{"compound": "CaY2MgAu4", "space_group": "R-3m", "method": "r2SCAN", "unit cell volume (hexagonal axes) [Å³]": 521.5, "number of formula units Z": 3}
{"compound": "ZrSi5N8", "space_group": "F-43m", "method": "PBEsol", "unit cell volume (56 atoms) [Å³]": 515.2}
{"compound": "CsVCl6", "space_group": "R-3", "method": "PET-OMAD-S (machine-learned potential)", "unit cell volume (hexagonal axes) [Å³]": 635.2, "number of atoms in the cell": 24}
{"compound": "V2Co2SiGe", "space_group": "P-4m2", "method": "PBEsol", "volume of the conventional unit cell [Å³]": 78.89, "number of atoms in the cell": 6}